Simulation summary

Task: estimate the r2SCAN meta-GGA result for NbFeNiRu (Pmmm).
Answer: energy above hull 70 meV/atom, cohesive energy 5.67 eV/atom, states at Fermi level 0.50 per eV per atom, unenhanced Sommerfeld coefficient 4.72 mJ/(mol K²) and density 9.59 g/cm³

Task: estimate the r2SCAN meta-GGA result for Mo<sub>2</sub>Ni<sub>6</sub>P<sub>3</sub> (#59).
Answer: energy above hull 0.0 meV/atom, cohesive energy 4.97 eV/atom, states at Fermi level 0.62 per eV per atom, unenhanced Sommerfeld coefficient 16.1 mJ/(mol K²) and density 8.36 g/cm³
As measured, Mo2Ni6P3 (orthorhombic) has a density of 7.63 g/cm³ (directly measured density).